Simulation summary

At the LDA level, GeSn [Fm-3m] shows a volume of the unit cell of 180.2 Å³, a number of atoms in the cell of 8 and a volume per atom of 22.53 Å³.
According to HSE06, InBiSe2 [R-3m] has a volume of the unit cell (hexagonal axes) of 345.9 Å³ and a number of atoms in the cell of 12.
At the rev-vdW-DF2 level, Th2PtAs2 [P6_3/mmc] shows a volume of the unit cell (10 atoms) of 235.6 Å³.
At the vdW-DF-cx level, ScAuH2F2 [R3m] shows a volume of the unit cell (hexagonal axes, Z = 3) of 240.0 Å³.
According to PBEsol, Ti2Fe3Al [P4/mmm] has a volume of the unit cell of 72.40 Å³ and a number of atoms in the cell of 6.
At the rVV10 level, BiPSe2I2 [Pm] shows a volume of the unit cell of 198.7 Å³ and a number of formula units Z of 1.
According to r2SCAN, Co2Pd9Au [P4/mmm] has a volume of the unit cell of 176.4 Å³ and a number of formula units Z of 1.
According to vdW-DF-C09, CaMgSn2O6 [R3] has a volume of the unit cell (hexagonal axes) of 376.3 Å³, a number of atoms in the cell of 30 and a volume per atom of 12.54 Å³.
At the PBE level, Ac2Rh3Zn [R-3m] shows a volume of the unit cell (hexagonal axes) of 370.1 Å³ and a number of atoms in the cell of 18.
At the r2SCAN level, YScO3 [Pnma] shows a volume of the unit cell of 245.0 Å³, a number of formula units Z of 4 and a volume per atom of 12.25 Å³.
At the r2SCAN+rVV10 level, BiSeO2 [P-1] shows a volume of the unit cell of 865.9 Å³ and a number of atoms in the cell of 48.
According to HSE06+D3, LuScTe2BrCl [Pmm2] has a volume of the unit cell of 191.7 Å³ and a number of atoms in the cell of 6.